DFT results

formula, space group, theory, superconducting transition temperature from isotropic Eliashberg theory [K]
Al₂Sr, Imma, isotropic Eliashberg theory in PBEsol, 0.0